Computed values

cubic IrZrMg2 in F-43m, 193Ir nuclear gamma resonance (NGR) spectrum | DFT (r2SCAN) | Ir isomer shift relative to Ir metal: 1.26 mm/s | Mössbauer quadrupole splitting of iridium: 0.00 mm/s
tetragonal CuIrMg2 in P4/mmm, 193Ir nuclear gamma resonance (NGR) spectrum | DFT (r2SCAN) | Ir isomer shift relative to Ir metal: 0.01 mm/s